Calculated properties

PBEsol+D3 gives GaPS₂Se₂ in P1, triclinic (remark: doubtful: it includes the strain energy of another functional's geometry) an enthalpy of formation of -0.39 eV/atom.
r²SCAN gives VAl in Cmmm, orthorhombic an interband part of Im ε(ω) at a photon energy of 0.5 eV of 26, an interband part of Im ε(ω) at a photon energy of 0.75 eV of 29, an interband part of Im ε(ω) at a photon energy of 1 eV of 21, an interband part of Im ε(ω) at a photon energy of 1.25 eV of 23, an interband part of Im ε(ω) at a photon energy of 1.5 eV of 22 and an interband part of Im ε(ω) at a photon energy of 2 eV of 24.
r²SCAN+U gives SrLa₃Mn₃CrO₁₂ in R3, rhombohedral a mean atomic volume of 11.7 Å3/atom.
MACE-MPA-0 (machine-learned potential) gives Mg₂TiNbO₆ in R3, rhombohedral a lowest zone-center optical phonon frequency (negative if imaginary) of 169.3 cm-1.
r²SCAN predicts that W₂Be₁₇ in R3̄m, rhombohedral has a calculated band gap with SOC of 0.00 eV.
r²SCAN predicts that Sr₂Ni₃Zn₂ in C2/m, monoclinic has a C11 of 85.3 GPa, a C12 of 32.1 GPa, a C13 of 31.2 GPa, a C22 of 119 GPa, a C23 of 42.1 GPa and a C33 of 105 GPa.
r²SCAN gives HoMnSi in Pnma (remark: 4f moments left out) a logarithmic derivative of the magnetic moment with respect to volume of 0.71 and a bulk modulus of 86.4 GPa.
r²SCAN predicts that AgHfF5 in Immm has an E(VB) − E(VB−1) of 0.25 eV.
PET-OMat-S (machine-learned potential) predicts that NiBiIn₄ in P4/mmm, tetragonal has a K0 of 48 GPa.
r²SCAN gives Ca₃LaZn₄ in P4/mmm, tetragonal (remark: metallic, and in good metals electrons carry most of the heat) a B/G of 1.52, a longitudinal elastic wave velocity (vl) of 4.16 km s⁻¹, a shear wave velocity of 2.47 km s⁻¹, a mean acoustic wave velocity of 2.73 km s⁻¹, a T_Debye of 278 K and a theoretical minimum κL of 0.59 W m⁻¹ K⁻¹.
r²SCAN predicts that Y₃ScCu₄ in P4/mmm, tetragonal has an Y 4d orbital occupancy per atom of 2.3, a mean energy of the filled yttrium 4d states measured from the Fermi level of -1.98 eV, a Sc 3d orbital occupancy per atom of 1.9, a mean energy of the filled scandium 3d states measured from the Fermi level of -1.83 eV, a Cu 3d orbital occupancy per atom of 9.7 and a mean energy of the filled copper 3d states measured from the Fermi level of -3.19 eV.
r²SCAN predicts that Ba₂LaPt₄Sn₃ in P4̄m2, tetragonal has a density of states at the Fermi level of 0.49 per eV per atom.
r²SCAN+rVV10 predicts that Nd(HSeO₃)(SeO₃)·2H₂O in P2₁2₁2₁, orthorhombic (remark: 4f levels left out) has a calculated minimum direct band gap of 5.05 eV.
r²SCAN gives Ru₃Ga₂Ge in Cmmm, orthorhombic an interband part of Im ε(ω) at a photon energy of 0.5 eV of 36, an interband part of Im ε(ω) at a photon energy of 0.75 eV of 11, an interband part of Im ε(ω) at a photon energy of 1 eV of 4.9, an interband part of Im ε(ω) at a photon energy of 1.25 eV of 2.9, an interband part of Im ε(ω) at a photon energy of 1.5 eV of 2.7 and an interband part of Im ε(ω) at a photon energy of 2 eV of 6.9.
LAK gives delta-CsPbI₃ (after r2SCAN+rVV10 structural relaxation) a calculated Eg of 2.98 eV.
r²SCAN gives Rb₂CaHgF₆ in R3, rhombohedral a K0 of 37 GPa.
r²SCAN+U predicts that perovskite CaCrO₃ has a hole mass along the a-axis of 3.4 m0, a c-axis hole effective mass of 3.6 m0 and a hole effective mass along the b axis of 28 m0.
r²SCAN gives Zr₆FeAu₂ in P6̄2m, hexagonal a magnitude of the Fe spin magnetic moment with spin-orbit coupling of 0.86 μ_B and a net spin magnetisation including spin-orbit coupling of 0.03 μB per formula unit.
r²SCAN predicts that BaLaPt₂Zn₂(101̄0) in P3̄m1, trigonal (top layer Zn (out of PtZn), then Pt (out of PtZn) and BaLa) has a work function Φ of 3.52 eV.
r²SCAN predicts that IrS₂ in Pnma, orthorhombic has an enthalpy of formation of -0.52 eV/atom. In experiments on it, the formation enthalpy is -34.6 kcal/mol (298 K).
r²SCAN gives Na₄Sc₃PaSe₈ in R3̄m, rhombohedral a magnitude of the Pa spin magnetic moment with spin-orbit coupling of 0.97 μ_B and a net spin magnetisation including spin-orbit coupling of 0.00 μB per formula unit.
r²SCAN gives KTlSiSe₃ in C2/m, monoclinic a total magnetic moment per atom of 0.00 μB/atom.
r²SCAN predicts that Ba₃CdPu₂O₉ in P3̄m1, trigonal has a cohesive energy per atom of 5.52 eV/atom, a mass density of 7.88 g/cc and a formation energy with SOC of -2.953 eV/atom.
r²SCAN predicts that spinel Hf₃N₄ has an atomisation energy per atom including spin-orbit effects of 7.17 eV/atom.
r²SCAN+rVV10 predicts that KSrPTe₄ in P2₁/m, monoclinic has a mean atomic volume of 36.2 Å3/atom.
r²SCAN gives Sr6CuAu2 in Pnnm an enthalpy of formation of -0.37 eV/atom.
r²SCAN gives MnFe₃Al₂(110) in Cmmm, orthorhombic (top layer half a layer of Fe, then Al, Fe and Mn) a work function Φ of 4.25 eV.
r²SCAN gives K₂Ga₂O(BO₃)₂ in P321, trigonal an electron polaron coupling constant α of 3.63, an electron-polaron binding energy Eb of 164 meV, a polaron mass for electrons of 1.2 m0, a hole Fröhlich coupling constant of 11.3 and an effective LO phonon energy ħω_LO of 43 meV.
r²SCAN+rVV10 gives Ca₆Se₅S in C2/m, monoclinic (at a temperature of 600 K) a lattice thermal conductivity κL of 4.9 W m⁻¹ K⁻¹, an isotopically pure κph of 5.0 W m⁻¹ K⁻¹, a lattice thermal conductivity at a grain size of 100 nm of 3.3 W m⁻¹ K⁻¹, a phonon thermal diffusivity of 3.0 mm²/s, a constant-volume heat capacity of 1.62 MJ/(m³ K) and a heat-capacity-weighted anharmonic linewidth (% of frequency) of 2.2.
r²SCAN predicts that LaTa₂Ir₂ in I4/mmm, tetragonal has a mean imaginary dielectric constant ε₂ due to interband transitions at wavelengths of 800 to 2500 nm of 21.
r²SCAN gives AlAs₃O₉ in Cc, monoclinic (remark: without LO-TO splitting) a maximum zone-center phonon frequency (no LO-TO splitting) of 1040 cm-1.
r²SCAN+U+rVV10 gives K3TlMn2Cl9 in P-3m1 a mean atomic volume of 27.4 Å3/atom.